Within HSE06, Bi2Sb2Te3 (R-3m) is found to have a calculated band-gap energy (incl. SOC) of 0.00 eV. Within r2SCAN, CuPd3 (Imm2) is found to have a bandwidth of hyperbolic dispersion of 0.00 eV and a mean imaginary part of the interband dielectric function from 800 to 2500 nm of 42. HfZr3Nb4N4 (I4mm) was studied in r2SCAN, where its electronic DOS in a window of about ±0.4 eV centered on the Fermi energy equals 0.464 states/eV per atom. MgZn3Te4 (I-42m) was studied in r2SCAN and r2SCAN+rVV10 (remark: signs depend on the cell's orientation), where its r63 equals 3.18 pm/V and its r41 equals 3.15 pm/V. Mn3Ir (P4/mmm) was studied in r2SCAN, where its ε_2 at 3 eV excluding the intraband (Drude) term equals 17 and its ε_2 at 5 eV excluding the intraband (Drude) term equals 9.5. Al2Cu3La (Cmmm) was studied in r2SCAN, where its cell volume per atom equals 16.9 Å³ per atom. Fm-3m NiSi2(110) on P-1 In4Sn3O12(100) was studied in r2SCAN+rVV10, where its shortest film–substrate distance equals 1.67 Å and its interfacial dipole equals 0.00531 eV. Within r2SCAN, TiSb2 (I4/mcm) is found to have an average interband ε_2 from 800 to 2500 nm of 27.8, a ⟨σ_abs⟩/V over the 700–1350 nm band for a small sphere in H₂O of 2.7 μm² per μm³ and a ⟨σ_abs⟩/V over the 400–700 nm band for a small sphere in H₂O of 7.7 μm² per μm³. Within r2SCAN with HSE06 band edges, a Nb-site vacancy (V_Nb) in ferroelectric strontium bismuth niobium oxide is found to have a number of unpaired electrons in the +1 charge state of 0.00, a number of unpaired electrons in the 0 charge state of 1, a number of unpaired electrons in the -1 charge state of 2, a number of unpaired electrons in the -2 charge state of 1, a number of unpaired electrons in the -3 charge state of 0.00 and a number of unpaired electrons in the -5 charge state of 0.00. Within HSE06, Hf3S2Se3Te (P3m1) is found to have an electronic DOS in a window of about ±0.2 eV centered on the Fermi energy of 0.121 states/eV per atom. Within r2SCAN + spin-orbit coupling, In2Mg3Se6 (R3) is found to have a Seebeck coefficient S_a of the undoped material at 900 K of -809 μV K⁻¹ and a S_c (undoped, 900 K) of -372 μV K⁻¹. NV4 (Pm-3m) (lattice parameters set to Mn4N values) was studied in LDA, where its electronic DOS in a window of about ±0.2 eV centered on the Fermi energy equals 1.056 states/eV per atom.